First-principles data

Crystal, Symmetry, Case, Theory, Defect formation energy [eV]
V₇Rh, Im3̄m, "neutral antisite vanadium on the Rh sublattice, supercell of 32 atoms, under rhodium-rich conditions", r²SCAN+SOC, 1.52